| Formula | Space group | Method | Result |
|---|---|---|---|
| Cs3PbMn2Cl9 | P-3m1 | r²SCAN+U+rVV10 | unit cell volume 435.8 Å³; number of formula units Z 1 |
| B1 C1 Rb1 | P6₃/mmc, hexagonal | GGA-PBEsol | volume of the unit cell 74.82 Å³; number of atoms in the cell 6 |
| C14 TiCr₂ | - | r²SCAN, at 300 K with vibrations | cell volume V (12 atoms) 160.1 Å³; volume per atom 13.34 Å³ |
| As3 Cl1 Na4 O12 Zn3 | P4̄3n, cubic | r²SCAN | volume of the unit cell 771.4 Å³; number of formula units Z 2 |
| Sc3Ga2Ge3 | Cmcm | r²SCAN | cell volume V 585.3 Å³; number of formula units Z 4 |
| Ba1 Mo3 N6 | P6₃22, hexagonal | r²SCAN | volume of the conventional unit cell 296.8 Å³; number of formula units Z 2 |
| Al1 As3 Ga4 N2 | R3m, rhombohedral | PET-OMAD-S (machine-learned potential) | conventional cell volume (hexagonal axes) 527.9 Å³; number of atoms in the cell 30 |
| La4ZnTe3 | Pm-3m | r²SCAN+rVV10 | cell volume V (Z = 1) 264.8 Å³; volume per atom 33.10 Å³ |
| Al2 K1 Te4 Tl1 | I4̄, tetragonal | r²SCAN | volume of the unit cell (16 atoms) 571.4 Å³ |
| Al3 As1 P2 | Imm2, orthorhombic | PET-MAD-S 1.6 (machine-learned potential) | unit cell volume (Z = 2) 255.5 Å³ |
| Cd1 Hg5 S4 Te2 | P3m1, trigonal | SOGGA | unit-cell volume (Z = 1) 334.0 Å³ |
| Nb4 Sb2 Ta1 Te2 | Cm, monoclinic | r²SCAN+rVV10 | cell volume V (Z = 2) 387.9 Å³; volume per atom 21.55 Å³ |